r²SCAN+rVV10 predicts that triclinic sodium aluminum germanide NaAlGe5 (P1) has a unit-cell volume of 157.9 Å³ and a number of formula units Z of 1.
r²SCAN gives Cu6GeWSe8 (F-43m) a unit-cell volume of 1389 Å³ and a number of atoms in the cell of 64.
r²SCAN gives monoclinic hafnium tin oxide HfSn3O8 (P2/m) a unit-cell volume of 146.8 Å³ and a number of atoms in the cell of 12.
r²SCAN predicts that rhombohedral molybdenum nickel silicide MoNi2Si3 (R3m) has a unit-cell volume (hexagonal axes, 18 atoms) of 245.0 Å³.
PBEsol+SOC gives tetragonal beryllium cadmium mercury telluride Be2CdHgTe4 (I-4) a unit-cell volume of 436.2 Å³, a number of formula units Z of 2 and a volume per atom of 27.26 Å³.
LDA predicts that ScAlO3 (R3c) has a unit-cell volume (hexagonal axes, 30 atoms) of 283.2 Å³.
PET-OMAD-S+D3(BJ) (machine-learned potential) predicts that rhombohedral indium gallium aluminum antimonide InGa2Al3Sb6 (R3) has a unit-cell volume (hexagonal axes) of 1033 Å³, a number of formula units Z of 3 and a volume per atom of 28.71 Å³.
MACE-MPA-0+D3(BJ) (machine-learned potential) gives hexagonal KGaSiO4 (P6_3) a unit-cell volume (Z = 2) of 211.7 Å³ and a volume per atom of 15.12 Å³.
r²SCAN gives rhombohedral magnesium cyanamide (R-3m) a unit-cell volume (hexagonal axes, Z = 3) of 129.7 Å³.
r²SCAN+rVV10 gives orthorhombic intermetallic CrMn3Ni2 (Amm2) a unit-cell volume of 125.5 Å³ and a number of atoms in the cell of 12.
vdW-DF-cx predicts that orthorhombic lithium cyanide (Pmmn) has a unit-cell volume (Z = 2) of 70.57 Å³ and a volume per atom of 11.76 Å³.
PET-OMat-S (machine-learned potential) gives WMoSi2 (P21/m) a unit-cell volume (8 atoms) of 114.0 Å³.
GGA-PBEsol predicts that L21 TiNi2Ga has a unit-cell volume of 196.0 Å³ and a number of atoms in the cell of 16.
r²SCAN predicts that trigonal RaMgAsH (P3m1) has a unit-cell volume of 96.32 Å³, a number of atoms in the cell of 4 and a volume per atom of 24.08 Å³.
GGA-PBEsol predicts that rhombohedral SnSiGe2 (R3m) has a unit-cell volume (hexagonal axes) of 296.8 Å³, a number of formula units Z of 3 and a volume per atom of 24.74 Å³.
PBE+U predicts that monoclinic TbFe3B4O12 (C2) has a unit-cell volume of 410.4 Å³ and a number of atoms in the cell of 40.
r²SCAN gives monoclinic manganese aluminum rhenium oxide Mn2AlReO6 (P2_1/c) a unit-cell volume of 198.8 Å³, a number of atoms in the cell of 20 and a volume per atom of 9.940 Å³.
r²SCAN predicts that tetragonal scandium manganese ruthenium silicide ScMnRuSi2 (I-4m2) has a unit-cell volume (10 atoms) of 153.2 Å³.
BEEF-vdW predicts that rhombohedral cadmium lead bromide CdPbBr6 (R-3) has a unit-cell volume (hexagonal axes) of 821.5 Å³ and a number of atoms in the cell of 24.
r²SCAN gives orthorhombic iron boride Fe5B6 (Cmmm) a unit-cell volume of 172.7 Å³, a number of atoms in the cell of 22 and a volume per atom of 7.850 Å³.
r²SCAN gives triclinic lithium beryllium hydride LiBeH3 (P-1) a unit-cell volume (Z = 2) of 92.10 Å³.
CHGNet 0.3.0 (machine-learned potential) gives hexagonal barium (P6_3/mmc) a unit-cell volume (4 atoms) of 256.0 Å³.
r²SCAN+U gives trigonal lutetium molybdenum oxide Lu2MoO6 (P321) a unit-cell volume of 344.5 Å³, a number of formula units Z of 3 and a volume per atom of 12.76 Å³.
PET-OMat-S (machine-learned potential) predicts that rhombohedral scandium rhodium zinc germanide Sc2Rh4ZnGe (R-3m) has a unit-cell volume (hexagonal axes) of 363.4 Å³ and a number of atoms in the cell of 24.
MACE-MPA-0 (machine-learned potential) gives cubic intermetallic Ta6GaPb (Pm-3) a unit-cell volume (8 atoms) of 143.2 Å³ and a volume per atom of 17.90 Å³.
r²SCAN+rVV10 gives trigonal lutetium oxychloride (P-3m1) a unit-cell volume (Z = 4) of 217.2 Å³ and a volume per atom of 18.10 Å³.
r²SCAN+rVV10 predicts that cubic cesium calcium chromium iodide Cs4CaCr3I12 (Im-3) has a unit-cell volume of 1578 Å³ and a number of atoms in the cell of 40.
r²SCAN gives tetragonal Pd5GeSb (P4/mmm) a unit-cell volume (7 atoms) of 113.6 Å³.
r²SCAN gives monoclinic cesium hydrosulfide (P2_1/m) a unit-cell volume of 186.9 Å³ and a number of formula units Z of 2.
PET-OMat-S (machine-learned potential) gives orthorhombic intermetallic MnIrPtAu (Pmmm) (remark: not the ground state) a unit-cell volume (4 atoms) of 61.17 Å³ and a volume per atom of 15.29 Å³.
SOGGA gives cubic intermetallic TiAg2Al (Fm-3m) a unit-cell volume of 255.5 Å³ and a number of formula units Z of 4.
GGA-PBEsol predicts that rhombohedral scandium aluminum oxide ScAl3O6 (R3) has a unit-cell volume (hexagonal axes, Z = 3) of 281.5 Å³.